Computed values

Ru4Co3AgO12 [Im-3, No. 204] / r²SCAN / volume: 10 Å³ per atom
Pd5FeTe [P4/mmm, No. 123] / r²SCAN / field gradient Vzz (Fe): 2.53 ×10²¹ V/m² / field gradient's asymmetry (Fe): 0.00 / field gradient Vzz (Te): 3.30 ×10²¹ V/m² / field gradient's asymmetry (Te): 0.00
Ni2Mg3Ho2 [Cmmm, No. 65] / r²SCAN (remark: 4f moments left out) / net moment: 0.0 μB per atom
titanium(III) oxide [C2/m, No. 12] / r2SCAN+U / hole mass (along b): 2.2 m_e / hole mass (along c): 3.7 m_e / hole mass (normal to the bc plane): 40 m_e